crystal & symmetry & system & functional & remark & result \\
\hline
La2RuAuN & P4/mmm & - & r2SCAN & - & elastic constant C$_{11}$ 163 GPa; elastic constant C$_{12}$ 58.6 GPa; elastic constant C$_{13}$ 65.6 GPa; elastic constant C$_{33}$ 338 GPa; elastic constant C$_{44}$ 24.3 GPa; elastic constant C$_{66}$ 31.1 GPa \\
BeSiAsP & Cc & Si-site vacancy, in the growth regime where the defect forms most readily & r2SCAN with HSE06 band edges & further charges may be stable & ΔE$_f$(q = +2) with the Fermi energy at the VBM 1.72 eV; ΔE$_f$(q = +1) with the Fermi energy at the VBM 1.94 eV; ΔE$_f$(q = 0) with the Fermi energy at the VBM 2.61 eV; ΔE$_f$(q = -1) with the Fermi energy at the VBM 4.47 eV; ΔE$_f$(q = -2) with the Fermi energy at the VBM 5.79 eV; ΔE$_f$(q = -3) with the Fermi energy at the VBM 7.58 eV \\
GaZn$_2$Rh$_4$Zr & P4/mmm & (101) face, outermost layer a half-occupied layer of Rh, subsurface 2 Zn and, on the other side, outermost layer a half-occupied layer of Rh, subsurface Rh and ZrGa & r2SCAN & - & average surface energy 2.32 J/m^2; azimuthally averaged mean surface stress (tensile > 0) 2.0 N/m \\
Heusler GaTaCo$_2$ & - & - & r2SCAN & - & plasma energy ħω_p 3.27 eV; root-mean-square Fermi velocity 5.37 ×10⁵ m/s; ρλ 25.1 ×10⁻¹⁶ Ω m²; spin polarisation of the current 100 % \\
RhCaP$_2$O$_7$ & Imma & - & r2SCAN & - & ΔH$_f$ -2.36 eV per atom \\
Hf3Pt12Al & P4/mmm & - & r2SCAN & - & calculated E$_g$^SOC 0.00 eV \\
MoNb$_5$ & Cmmm & - & MACE-MPA-0 (machine-learned potential) & without LO-TO splitting & highest phonon wavenumber at q = 0 (without LO–TO splitting) 226 cm^-1 \\
Sn$_2$ZrMg$_2$Se$_8$ & P2$_1$2$_1$2$_1$ & - & r2SCAN & - & V/N 26.3 Å^3/atom \\
AgCaP$_3$O$_9$ & P$\bar{1}$ & - & r2SCAN & - & calculated direct-gap volume deformation potential a$_V$ -0.95 eV; bulk modulus of elasticity 62.2 GPa \\
Al$_{10}$Ni$_2$MnMo$_2$ & Cm & - & PBE & - & V/N 14.9 Å^3/atom \\
NaPbLaSnP$_4$S$_{12}$ & P1 & - & HSE06 & - & calculated band gap E$_g$ 3.05 eV \\
NpGaK$_2$O$_6$ & Fm$\bar{3}$m & - & r2SCAN & - & CB1–CB2 separation 0.83 eV; hole effective mass 6.7 m_0; hole density-of-states effective mass 26 m_0; effective density of states for holes at T = 300 K 3.4e+21 cm⁻³; ΔE(VB1–VB2) 0.00 eV \\